Calculated properties

[optB88-vdW] SnSiO4 in P-3m1, No. 164: cell volume = 275.0 Å³, number of atoms in the cell = 12